crystal, symmetry, case, theory, remark, result
Sc2Re3Os(10-10) surface, P63/mmc, -, r2SCAN meta-GGA, -, surface energy 2.58 J/m²
Ca5GeBr12, C2/m, -, r2SCAN+rVV10, -, field gradient Vzz (Ge) 0.60 ×10²¹ V/m²; field gradient's asymmetry (Ge) 0.01; quadrupole coupling size (Ge) 2.86 MHz; highest NQR line (Ge) 0.477 MHz
Cs3Li2SnI9, P-3m1, -, r2SCAN+rVV10, -, energy above hull 41 meV/atom; cohesive energy 2.69 eV/atom; density 4.51 g/cm³; formation energy with spin-orbit coupling -1.204 eV/atom
Cs2Ag2CdCl6, R-3m, -, r2SCAN+rVV10, -, energy above hull 64 meV/atom; cohesive energy 3.01 eV/atom; density 4.04 g/cm³
ordered Sn0.5Si0.5F3, C2/c, -, r2SCAN meta-GGA, -, highest polar longitudinal frequency 850 cm-1
TeS, P212121, -, r2SCAN+rVV10 shifted to the HSE06 gap, -, refractive index at 589 nm (along a) 4.70; refractive index at 589 nm (along b) 3.27; refractive index at 589 nm (along c) 3.84
Ti2TaSe2Te4, P3m1, -, r2SCAN-L, doubtful: it includes the strain energy of another functional's geometry, formation energy -0.70 eV per atom
Ag2CdSiTe2Se2, C2, -, r2SCAN and r2SCAN+rVV10, signs depend on the cell's orientation, electrons' part of the Pockels coefficient (r43) 4.52 pm/V; electrons' part of the Pockels coefficient (r32) 4.34 pm/V; electrons' part of the Pockels coefficient (r22) 3.14 pm/V; electrons' part of the Pockels coefficient (r41) 2.65 pm/V; electrons' part of the Pockels coefficient (r52) 2.48 pm/V; electrons' part of the Pockels coefficient (r63) 2.53 pm/V
Hf2MoAl, P4/mmm, -, r2SCAN meta-GGA, -, unscreened plasma energy of free electrons 4.32 eV; least unscreened plasma energy over polarisations 3.52 eV; lowest plasmon 19.02 eV; sunlight absorbed by an opaque piece 47 %; daylight through a 10 nm film 20 %; width of hyperbolic range 0.00 eV
stannite Cu2HgSiTe4, I-42m, -, AFQMC on cohesion (with the RPA's size correction), -, cohesive energy by AFQMC 2.93 eV per atom; share of the cohesive energy that comes from correlation 58 %
WSeTe/MoxW1−xTe2 (x = 0.75) bilayer, -, -, HSE06 with r2SCAN's spin-orbit shift, -, computed lower sheet's gap 1.33 eV; computed upper sheet's gap 1.49 eV
LiP, P21/c, electrons, HSE06 + spin-orbit coupling, -, Seebeck coefficient at 600 K (doping 1e+18 per cm³) -548 μV/K; Seebeck coefficient at 600 K (doping 1e+19 per cm³) -353 μV/K; Seebeck coefficient at 600 K (doping 1e+20 per cm³) -183 μV/K; Seebeck coefficient at 600 K (doping 1e+21 per cm³) -92 μV/K
Ba17Ca9MnO27, P3m1, -, PBE0, -, formation energy -2.62 eV per atom
SrPt4As6, C2/c, p-type transport, r2SCAN + spin-orbit coupling, "The undoped crystal's own electrons and holes change the coefficient by 10 μV/K or more up to 10¹⁹ per cm³ at 600 K and up to 10²⁰ at 900 K, and the second set's often at heavier doping and lower temperature too. Those values, of which some even have their sign reversed, hang on the gap, and on giving electrons and holes the same relaxation time. r2SCAN usually makes a gap too narrow. HSE06 gives these bands a gap of 0.49 eV", highest power factor over relaxation time (300 K) 16 ×10¹⁰ W/(m K² s); highest power factor over relaxation time (600 K) 34 ×10¹⁰ W/(m K² s); highest power factor over relaxation time (900 K) 43 ×10¹⁰ W/(m K² s)
Y4RuGe8, Pmm2, -, r2SCAN meta-GGA, -, interband ε2 (3 eV) 15; interband ε2 (5 eV) 9.6
Sc2ZrNi4Si4, Immm, -, r2SCAN meta-GGA, -, mean Bader basin volume (Sc) 10.0 Å³; mean Bader basin volume (Zr) 14.2 Å³; mean Bader basin volume (Ni) 13.5 Å³; mean Bader basin volume (Si) 16.5 Å³
Ta4NbW, P4/mmm, -, r2SCAN meta-GGA, -, volume 17.6 Å³ per atom
Mo2OCl8, C2/m, -, r2SCAN+U+rVV10, -, effective density of valence states at 300 K 5.6e+19 per cm³; distance to the next valence band of its spin 0.38 eV; distance to the valence top of the other spin 0.96 eV
hexagonal titanium diboride, -, -0.75% [11-20] uniaxial strain, CHGNet 0.3.0 (machine-learned potential), -, lowest optical phonon at the zone centre (negative if imaginary) 202.2 cm⁻¹
CaMg12Zn5, Immm, -, r2SCAN meta-GGA, -, volume 21.3 Å³ per atom
Pt3Te4(0001) [R-3m] on PdCoO2(01-12) [R-3m], -, -, r2SCAN+rVV10, -, work of separation 0.85 J/m²; shortest distance across 2.51 Å; contact potential -0.31 eV
NaB6C, Amm2, "under biaxial strain of +3% in the (001) plane, other dimensions fixed", DFT (PBEsol), -, "hole mass (harmonic mean over directions) 0.604 m_e; energy relative to the unstrained cell 19.73 meV/atom; mean in-plane stress, positive in tension 12.55 GPa"
SnGeTe2, R3m, -, HSE06 hybrid DFT, -, "complexity factor of the electrons in HSE06 3.3; electron mass in HSE06, in the lightest direction 0.12 mₑ; electron mass in HSE06, in the heaviest direction 0.24 mₑ; least vertical distance from the electrons' band to the next, near its edge, in HSE06 0.18 eV; assured complexity factor of the electrons in HSE06 3.3; assured density-of-states mass of the electrons in HSE06 0.40 mₑ"
CaFe2AmO6, P21, -, r2SCAN+U, -, mean Bader basin volume (Ca) 11.4 Å³; mean Bader basin volume (Fe) 7.5 Å³; mean Bader basin volume (Am) 15.2 Å³; mean Bader basin volume (O) 12.3 Å³
LaGd3V4O16, C222, -, r2SCAN meta-GGA, -, energy above hull 5 meV/atom; cohesive energy 6.59 eV/atom; density 5.25 g/cm³
InOF(100) [Fddd] on Ca3VN3(001) [Cmcm], -, -, r2SCAN+rVV10, -, work of separation 2.34 J/m²; shortest distance across 2.26 Å; interface dipole 2.07 eV
W in place of Ti at the interface of Ti5Si3(0001) on Si(111), -, 1.95×10¹⁴ per cm², HSE06 hybrid DFT, an idealized interface; the same calculation in r2SCAN failed its lab check, electron barrier 0.61 eV; hole barrier 0.55 eV
B3PAsSb, Imm2, -, PBEsol on HSE06 bands + spin-orbit coupling, -, electron mobility at 300 K (mean over directions) 555.4 cm²/(V s); hole mobility at 300 K (mean over directions) 4473 cm²/(V s)
RuCu3Al4, Cmmm, -, DFT (PBEsol), -, formation energy -0.37 eV per atom
La2Ti2O7, P21, "Ti on La's site, site 2a at 0.35 0.54 0.89", r2SCAN with HSE06 band edges, further charges may be stable, zero phonon line (hole capture at charge 0) 3.49 eV; relaxation energy (hole capture at charge 0) 0.97 eV; mean phonon energy (hole capture at charge 0) 71 meV; lower bound on the Huang Rhys factor (hole capture at charge 0) 13.6; classical barrier to nonradiative capture (hole capture at charge 0) 1.64 eV; emission peak if radiative (hole capture at charge 0) 2.52 eV
Li3ReN3, P21/c, -, r2SCAN meta-GGA, -, net magnetic moment 0.00 μB per atom
Ni2ZrSnO6, R3, -, r2SCAN+U, -, electron mass (in the ab plane) 0.55 m_e; electron mass (along c) 0.64 m_e